V4WFe5 (P4/mmm) by DFT-r2SCAN → optical absorption per unit volume of a small spherical particle in water between 400 and 700 nm 11 μm²/μm³, optical absorption per unit volume of a small spherical particle in water between 700 and 1350 nm 5.1 μm²/μm³
Mg2AgAu (Fm-3m) by DFT-r2SCAN → optical absorption per unit volume of a small spherical particle in water between 400 and 700 nm 9.5 μm²/μm³, optical absorption per unit volume of a small spherical particle in water between 700 and 1350 nm 2.9 μm²/μm³
Pd2HfSn (Pmmn) by DFT-r2SCAN → optical absorption per unit volume of a small spherical particle in water between 400 and 700 nm 13 μm²/μm³, optical absorption per unit volume of a small spherical particle in water between 700 and 1350 nm 4.4 μm²/μm³
Nb2NiSe4S2 (C2/m) by r2SCAN+rVV10 → optical absorption per unit volume of a small spherical particle in water between 400 and 700 nm 10 μm²/μm³, optical absorption per unit volume of a small spherical particle in water between 700 and 1350 nm 4.6 μm²/μm³
ScRu4Sn6 (I-42m) by DFT-r2SCAN → optical absorption per unit volume of a small spherical particle in water between 400 and 700 nm 10 μm²/μm³, optical absorption per unit volume of a small spherical particle in water between 700 and 1350 nm 4.3 μm²/μm³
Mn2Ni (I41/amd) by DFT-r2SCAN → optical absorption per unit volume of a small spherical particle in water between 400 and 700 nm 10 μm²/μm³, optical absorption per unit volume of a small spherical particle in water between 700 and 1350 nm 3.7 μm²/μm³
Pt6In2H (Fm-3m) by DFT-r2SCAN → optical absorption per unit volume of a small spherical particle in water between 400 and 700 nm 12 μm²/μm³, optical absorption per unit volume of a small spherical particle in water between 700 and 1350 nm 2.2 μm²/μm³
Hf3IrC (Cmcm) by DFT-r2SCAN → optical absorption per unit volume of a small spherical particle in water between 400 and 700 nm 16 μm²/μm³, optical absorption per unit volume of a small spherical particle in water between 700 and 1350 nm 5.0 μm²/μm³
Hf2Fe3Ir (R-3m) by DFT-r2SCAN → optical absorption per unit volume of a small spherical particle in water between 400 and 700 nm 12 μm²/μm³, optical absorption per unit volume of a small spherical particle in water between 700 and 1350 nm 3.6 μm²/μm³
Sc3Ni4 (R-3) by DFT-r2SCAN → optical absorption per unit volume of a small spherical particle in water between 400 and 700 nm 16 μm²/μm³, optical absorption per unit volume of a small spherical particle in water between 700 and 1350 nm 5.3 μm²/μm³
CoPtCuGa (F-43m) by DFT-r2SCAN → optical absorption per unit volume of a small spherical particle in water between 400 and 700 nm 24 μm²/μm³, optical absorption per unit volume of a small spherical particle in water between 700 and 1350 nm 3.9 μm²/μm³
Ca3Ru2Zn9 (Immm) by DFT-r2SCAN → optical absorption per unit volume of a small spherical particle in water between 400 and 700 nm 19 μm²/μm³, optical absorption per unit volume of a small spherical particle in water between 700 and 1350 nm 4.2 μm²/μm³
La2Ir3PdSn4 (P-4m2) by DFT-r2SCAN → optical absorption per unit volume of a small spherical particle in water between 400 and 700 nm 21 μm²/μm³, optical absorption per unit volume of a small spherical particle in water between 700 and 1350 nm 7.2 μm²/μm³
TaVAl2 (P4/mmm) by DFT-r2SCAN → optical absorption per unit volume of a small spherical particle in water between 400 and 700 nm 16 μm²/μm³, optical absorption per unit volume of a small spherical particle in water between 700 and 1350 nm 4.2 μm²/μm³
HfIrPtZn (F-43m) by DFT-r2SCAN → optical absorption per unit volume of a small spherical particle in water between 400 and 700 nm 18 μm²/μm³, optical absorption per unit volume of a small spherical particle in water between 700 and 1350 nm 6.1 μm²/μm³
ScIr2Ga3 (Cmcm) by DFT-r2SCAN → optical absorption per unit volume of a small spherical particle in water between 400 and 700 nm 17 μm²/μm³, optical absorption per unit volume of a small spherical particle in water between 700 and 1350 nm 5.4 μm²/μm³
Ti3NiIr2Al3 (P-62m) by DFT-r2SCAN → optical absorption per unit volume of a small spherical particle in water between 400 and 700 nm 11 μm²/μm³, optical absorption per unit volume of a small spherical particle in water between 700 and 1350 nm 2.8 μm²/μm³
CaZrZn (I4/mmm) by DFT-r2SCAN → optical absorption per unit volume of a small spherical particle in water between 400 and 700 nm 25 μm²/μm³, optical absorption per unit volume of a small spherical particle in water between 700 and 1350 nm 4.7 μm²/μm³
V2Mn (Cmcm) by DFT-r2SCAN → optical absorption per unit volume of a small spherical particle in water between 400 and 700 nm 9.2 μm²/μm³, optical absorption per unit volume of a small spherical particle in water between 700 and 1350 nm 3.6 μm²/μm³
Cu4Zn3 (R-3) by DFT-r2SCAN → optical absorption per unit volume of a small spherical particle in water between 400 and 700 nm 32 μm²/μm³, optical absorption per unit volume of a small spherical particle in water between 700 and 1350 nm 0.44 μm²/μm³
Y2Pd3GaGe4 (P-4m2) by DFT-r2SCAN → optical absorption per unit volume of a small spherical particle in water between 400 and 700 nm 14 μm²/μm³, optical absorption per unit volume of a small spherical particle in water between 700 and 1350 nm 5.7 μm²/μm³
ordered Mg0.5Zn1.5Ag (Fmmm) by DFT-r2SCAN → optical absorption per unit volume of a small spherical particle in water between 400 and 700 nm 9.7 μm²/μm³, optical absorption per unit volume of a small spherical particle in water between 700 and 1350 nm 3.3 μm²/μm³
La2RhCu3Ge4 (P-4m2) by DFT-r2SCAN → optical absorption per unit volume of a small spherical particle in water between 400 and 700 nm 19 μm²/μm³, optical absorption per unit volume of a small spherical particle in water between 700 and 1350 nm 6.5 μm²/μm³
La2ScNiIr2Sn3 (Amm2) by DFT-r2SCAN → optical absorption per unit volume of a small spherical particle in water between 400 and 700 nm 12 μm²/μm³, optical absorption per unit volume of a small spherical particle in water between 700 and 1350 nm 4.0 μm²/μm³